DFT results

DFT-r2SCAN gives a (001) slab of tetragonal platinous oxide a surface energy of 1.1 J/m². DFT-HSE06 gives a (110) slab of Ti₂TaGe [P4/mmm, tetragonal] (film 11.7 angstroms in thickness) (remark: doubtful: it includes the strain energy of another functional's geometry) a surface energy of 2.0 J/m². DFT-r2SCAN predicts that a (221) slab of Ti₂TcCo [Fm3̄m, cubic] has a surface energy of 2.9 J/m². DFT-r2SCAN gives a (101̄2) slab of alpha-trigermanium tetranitride a surface energy of 2.2 J/m².